| Crystal | Symmetry | Method | Remark | Result | lab value |
|---|---|---|---|---|---|
| Li3US4 | P2/c | DFT-HSE06 | - | calculated minimum vertical gap between the valence and conduction bands 2.38 eV | - |
| baddeleyite-type TiO2 | #14 | GW (G₀W₀@r2SCAN) | - | calculated minimum vertical gap between the valence and conduction bands 3.88 eV; quasiparticle weight at the valence band maximum 0.74; Z(CBM) 0.74 | TiO2 (anatase, I41/amd): smallest direct gap = 3.5 eV |
| YRb3F6 | #139 | DFT-HSE06 | - | calculated minimum vertical gap between the valence and conduction bands 7.00 eV; calculated E_gap with SO coupling 6.97 eV | - |
| Dy2GeI2 | #166 | HSE06+D3 | 4f levels left out | calculated minimum vertical gap between the valence and conduction bands 0.82 eV; calculated E_gap with SO coupling 0.26 eV | - |
| Rh3NaFr2F12 | #166 | DFT-HSE06 | - | calculated minimum vertical gap between the valence and conduction bands 3.33 eV; calculated E_gap with SO coupling 3.17 eV; calculated SOC-corrected minimum direct gap 3.17 eV | - |
| Nb2Na2Se3S | #156 | DFT-r2SCAN | - | calculated minimum vertical gap between the valence and conduction bands 1.07 eV | - |
| ZnLi2GeS4 | #82 | DFT-HSE06 | - | calculated minimum vertical gap between the valence and conduction bands 4.00 eV; calculated E_gap with SO coupling 3.91 eV; mass per unit volume 2.90 g/cm³; decomposition energy (negative if stable) -24 meV per atom | ZnLi2GeS4 (α, orthorhombic): band gap = 4.07 eV, density = 2.922 g/cm³ (calculated from X-ray cell); ZnLi2GeS4 (β, monoclinic, Pc): band gap = 3.49 eV |
| YAlSe3 | Pm | DFT-HSE06 | - | calculated minimum vertical gap between the valence and conduction bands 2.61 eV; calculated E_gap with SO coupling 2.45 eV; mass per unit volume 4.11 g/cm³; decomposition energy (negative if stable) 15 meV per atom | - |